The point defect Mg(Y) in Al1 Ba2 Se5 Y1 in P-1, triclinic was studied in HSE, where its (+1/-1) thermodynamic transition level above the valence band edge equals 0.61 eV and its (+1/-1) thermodynamic transition level below the conduction band edge equals 1.92 eV. Within r2SCAN with HSE06 band edges, Nb on Ti's site in Ca2ZrTiSi2O10 in P-1 (remark: further charges may be stable) is found to have a (+1/0) thermodynamic transition level above the valence band edge of 3.94 eV. O vacancy in Ba3(BO3)As in P63/mmc was studied in DD-RSH-CAM (remark: further charges may be stable), where its (+2/+1) thermodynamic transition level above the valence band edge equals 0.69 eV, its (+2/+1) thermodynamic transition level below the conduction band edge equals 2.18 eV, its (+1/0) thermodynamic transition level above the valence band edge equals 1.28 eV and its (+1/0) thermodynamic transition level below the conduction band edge equals 1.59 eV. Within r2SCAN with HSE06 band edges, the point defect V(B) in B3 O9 Rb1 Zn4 in P2/c, monoclinic (2f site at (0.5, 0.65, 0.25)) (remark: further charges may be stable) is found to have a (+2/+1) thermodynamic transition level above the valence band edge of 0.68 eV, a (+2/+1) thermodynamic transition level below the conduction band edge of 4.09 eV, a (+1/0) thermodynamic transition level above the valence band edge of 1.79 eV, a (+1/0) thermodynamic transition level below the conduction band edge of 2.97 eV, a (0/-1) thermodynamic transition level above the valence band edge of 1.84 eV and a (0/-1) thermodynamic transition level below the conduction band edge of 2.93 eV.